Simulation summary

1. YFe [P6_3/mmc, no. 194]: r2SCAN+rVV10 ρλ along the worst axis 91.0 ×10⁻¹⁶ Ω m²